| Compound | Symmetry | Case | Method | Coefficient of the T-linear term in the electronic heat capacity [mJ/(mol K²)] |
|---|---|---|---|---|
| Fe2TlS3 | Cmcm | - | PBEsol+DMFT | 10.374 |
| Co4Pt5In | P4/mmm | - | PBEsol+DMFT | 206.7 |
| ordered LuW0.5Mo0.5 | P4mm | - | PBEsol+DMFT | 3.908 |
| Sc2Ni2Zn | Immm | - | PBEsol+DMFT | 8.090 |
| Cu3BS4 | I-42m | - | PBEsol+DMFT | 11.776 |
| La2CuO4 | I4/mmm | on the lattice of Gd2CuO4 | PBEsol+DMFT | 2.758 |
| CoRu6 | R-3m | - | PBEsol+DMFT | 28.987 |
| Zr2PdGe | P4/mmm | - | PBEsol+DMFT | 8.016 |
| Ta4W3Mo4 (110) surface | C2/m | 8.9 Å film | PBEsol+DMFT | 22.25 |
| Hf5Mn4Cu | P4/mmm | -2.4% uniaxial strain along [110] | PBEsol+DMFT | 43.67 |
| TaPd | P4/nmm | -0.8% uniaxial strain along [100] | PBEsol+DMFT | 2.402 |
| Zr2VS4Te2 | Cm | +3% shear strain between [010] and [001] | PBEsol+DMFT | 39.258 |
| RuAgO3 | Pmmm | - | PBEsol+DMFT | 11.270 |
| NbTa2Ge2Si4 | C222 | - | PBEsol+DMFT | 8.676 |
| Hf2NiAl3 | R-3m | - | PBEsol+DMFT | 10.938 |
| V5Si | Cmmm | at 1.5 GPa | PBEsol+DMFT | 17.634 |